Simulation summary

We ran r²SCAN on the SiSnO₄/Ge interface (remark: a learned potential made the glass; this method failed its lab check) and found that its gate dielectric density is 3.737 g/cm³ and its insulator ε∞ is 2.690.
When Alᵢ in Al₄O₇Sr (C2/c, no. 15) is calculated with r2SCAN with HSE06 band edges (remark: further charges may be stable), the charge-state transition level (+1/+3) referenced to the VBM is 3.59 eV and the charge-state transition level (+1/+3) under the CBM is 1.96 eV.
We ran r²SCAN on AlCrS₆Sc₂ (R3, no. 146) and found that its average volume per atom is 19.1 Å3/atom.
We ran r2SCAN+rVV10 on C8H2Ag5N5O9 (P-1) and found that its shear modulus is 11.8 GPa, its E is 32.2 GPa, its Poisson's ratio is 0.36, its D_calc is 4.10 g/cm³, its bulk modulus −V(∂P/∂V) is 31.4 GPa and its AU is 5.8.
When Cr₂Mn₃V (P4/mmm, no. 123) is calculated with r²SCAN (remark: metallic, and in good metals electrons carry most of the heat), the ratio of bulk modulus to shear modulus is 1.16, the longitudinal speed of sound is 5.57 km/s, the transverse speed of sound is 3.52 km/s, the Debye-averaged speed of sound is 3.88 km/s, the Debye temperature (ΘD) is 480 K and the amorphous limit of the lattice thermal conductivity is 1.2 W/(m·K).
When MnSe₂ (P6₃/mmc, no. 194) (fixed VSe₂ cell) is calculated with optB88-vdW, the total magnetic moment per atom is 0.68 μB/atom. Experimentally, MnSe2 (P-3m1) has a saturation moment per atom of 1.3 μB (monolayer, film, approximate, MBE-grown on GaSe-seeded GaAs).
When Sc5CuIn4 (P4/mmm) is calculated with r²SCAN, the average Bader volume of Sc is 13.3 Å^3, the average Bader volume of Cu is 22.7 Å^3 and the average Bader volume of In is 30.9 Å^3.
We ran r2SCAN+rVV10 on Ba₂IP₇ (P2₁/m, no. 11) and found that its formation energy from the elements is -0.88 eV atom⁻¹.
When B-Ta2O5 (C2/c) (+1.5% uniaxial strain along [100]) is calculated with GW (G₀W₀@r2SCAN), the calculated band gap is 4.56 eV. Experimentally, unstrained Ta2O5 (phase not stated) has a band gap of 4.0 eV (approximate).
When ZrRhSi (Pnma) is calculated with r²SCAN, the σ_abs/V for a small spherical nanoparticle in water at λ = 400–700 nm is 13 μm²/μm³ and the σ_abs/V for a small spherical nanoparticle in water at λ = 700–1350 nm is 4.1 μm²/μm³.
When CaHf₅Pd (Pmma, no. 51) is calculated with r²SCAN, the D_calc is 11.12 g/cm³, the E_hull (compound itself excluded from the hull) is 58 meV/atom, the cohesive energy is 5.60 eV atom⁻¹ and the total density of states (TDOS) at EF is 0.60 per eV per atom.
We ran r2SCAN+rVV10 on CaLa₂ScTe₄ (P2/m, no. 10) and found that its C44 is 47.3 GPa, its C55 is 46.7 GPa, its C66 is 32.1 GPa, its C15 is -21.6 GPa, its C25 is 23.0 GPa and its C35 is -0.2 GPa.
When BaO₆PtTe (P312, no. 149) (T = 300 K) is calculated with r²SCAN, the median free path ℓ of the phonons that carry heat is 29 nm, the median group speed of heat-conducting phonon modes is 2.4 km/s and the median lifetime of heat-carrying phonons is 14 ps.
We ran r2SCAN+rVV10 with HSE06 band edges on Cmcm ScSi(001) on Fm-3m CaF2(111), fit 3 (remark: this method failed a lab check: a barrier's change between two metals on one substrate) and found that its Schottky barrier height for electrons is 2.33 eV and its Schottky barrier height for holes is 7.16 eV.
When Gaᵢ migration in monoclinic O₂Zr (triply positive) is calculated with r²SCAN (remark: this method missed its lab check), the (1 0 0) in-plane migration barrier is 2.31 eV.
We ran r²SCAN on Li3Pa2USe6 (C2/m) and found that its Pa 6d electron count per atom (filled states) is 2.6, its Pa 5f electron count per atom (filled states) is 1.8, its DOS-weighted average of E − EF over occupied Pa 5f states is -1.03 eV, its U 6d electron count per atom (filled states) is 2.2, its U 5f electron count per atom (filled states) is 3.1 and its DOS-weighted average of E − EF over occupied U 5f states is -0.87 eV.
We ran r²SCAN on the (110) face of AuCu3-type Sn₃Yb (half a layer of YbSn termination above 2 Sn) and found that its surface relaxation Δz of the outer Yb atoms (relative to the slab center, outward positive) is -0.34 Å and its surface relaxation Δz of the outer Sn atoms (relative to the slab center, outward positive) is -0.25 Å.
When P-6m2 LiPd(0001) on P-3m1 PtS2(0001) is calculated with r2SCAN+rVV10 with HSE06 band edges (remark: this method failed a lab check: a barrier's change between two metals on one substrate), the Schottky barrier height for electrons is 0.62 eV and the Schottky barrier height for holes is 0.58 eV.
When hole-type charge carriers in ilmenite O₃SnTi is calculated with r2SCAN + SOC, the thermopower at 900 K for a doping level of 1e+18 cm⁻³ is 535 μV K⁻¹, the thermopower at 900 K for a doping level of 1e+19 cm⁻³ is 343 μV K⁻¹ and the thermopower at 900 K for a doping level of 1e+20 cm⁻³ is 162 μV K⁻¹.
When SiGe7 (P-4m2) (-3% uniaxial strain along [110]) is calculated with LDA, the minimum optical phonon frequency ω_min at the Γ point (imaginary modes negative) is 66.89 1/cm.
When NiSbTi (F4̄3m, no. 216) is calculated with MS1, the electronic DOS in a window of about ±0.2 eV centered on the Fermi energy is 0.811 states/eV per atom and the average Fermi velocity is 3.147 10⁵ m/s.
When C₂₈H₃₄N₈O₈S₂ (P1̄, no. 2) is calculated with r2SCAN+rVV10 shifted to the HSE06 gap, the direct absorption edge (α = 1 μm⁻¹) is 3.32 eV, the calculated offset of the absorption onset above the band gap is 0.02 eV, the direct absorption edge (α = 10 μm⁻¹) is 3.68 eV, the optical absorption coefficient for vertical transitions at a wavelength of 589 nm is 0.00 per μm and the photovoltaic efficiency limit of a 0.5 μm film from direct optical transitions is 1.6 %.
When AsCsMg₄Sb₂ (P4/mmm, no. 123) is calculated with HSE06, the calculated minimum vertical gap between the valence and conduction bands is 1.42 eV, the calculated band gap with SOC is 1.23 eV and the calculated SOC-corrected minimum direct gap is 1.23 eV.
When Al₅As₂P₃ (R3m, no. 160) is calculated with r²SCAN, the calculated min. direct gap is 2.666 eV.